First-principles data

Formula, Space group, Functional, Result
orthorhombic ZrWCr, Imma, r2SCAN + spin-orbit coupling, "orbital moments (spins along c, Cr) -0.043 μB; orbital moments (spins along b, Cr) -0.062 μB"
tetragonal TaMnPt2, P4/mmm, r2SCAN + spin-orbit coupling, "orbital moments (spins along c, Ta) -0.071 μB"
monoclinic Ni2Pd6Pt, C2/m, r2SCAN + spin-orbit coupling, "orbital moments (spins along b, Ni) 0.074 μB; orbital moments (spins along b, Pt) 0.130 μB"
cubic HfZrCoIr, F-43m, r2SCAN + spin-orbit coupling, "orbital moments (spins along a, Hf) -0.005 μB; orbital moments (spins along a, Co) 0.059 μB; orbital moments (spins along a, Ir) 0.032 μB"
monoclinic Fe2NbSe3, P21/m, r2SCAN + spin-orbit coupling, "orbital moments (spins along b, Nb) -0.018 μB"
cubic V4SbS8, F-43m, r2SCAN + spin-orbit coupling, "orbital moments (spins along a, V) -0.023 μB; orbital moments (spins along a, Sb) -0.003 μB"
trigonal TlCrVCl6, P-31c, r2SCAN + spin-orbit coupling, "orbital moments (spins along c, V) -0.026 μB; orbital moments (spins along [1 −1 0], V) -0.026 μB"
tetragonal Zr4CoCu, P4/mmm, r2SCAN + spin-orbit coupling, "orbital moments (spins along c, Co) 0.049 μB; orbital moments (spins along a, Co) 0.057 μB"
cubic MnRuRhSi, F-43m, r2SCAN + spin-orbit coupling, "orbital moments (spins along [1 −1 1], Ru) -0.014 μB; orbital moments (spins along [110], Ru) -0.012 μB"
hexagonal Sc2MnSi3, P63/mmc, r2SCAN + spin-orbit coupling, "orbital moments (spins along c, Sc) -0.001 μB; orbital moments (spins along a, Sc) -0.003 μB"
tetragonal VCo4Ga5, P4/mmm, r2SCAN + spin-orbit coupling, "orbital moments (spins along c, V) -0.019 μB; orbital moments (spins along a, V) -0.024 μB"
cubic Cr2MnFe, F-43m, r2SCAN + spin-orbit coupling, "orbital moments (spins along a, Mn) 0.006 μB; orbital moments (spins along a, Fe) 0.026 μB"
tetragonal LaFe2Ga2B, P4/mmm, r2SCAN + spin-orbit coupling, "orbital moments (spins along c, Fe) 0.037 μB; orbital moments (spins along [110], Fe) 0.051 μB"
cubic CoIn4, Im-3m, r2SCAN + spin-orbit coupling, "orbital moments (spins along a, Co) 0.092 μB"
orthorhombic Y2CoAu, Amm2, r2SCAN + spin-orbit coupling, "orbital moments (spins along a, Co) 0.063 μB; orbital moments (spins along c, Co) 0.101 μB"
monoclinic NiPd8Pt2, C2/m, r2SCAN + spin-orbit coupling, "orbital moments (spins along [−0.30 0 1], Ni) 0.080 μB; orbital moments (spins along [−0.30 0 1], Pt) 0.145 μB; orbital moments (spins along b, Pt) 0.138 μB"